DFT (r2SCAN) run on U5ZrC3 in P3m1 finished: cell volume V (9 atoms) = 139.6 Å³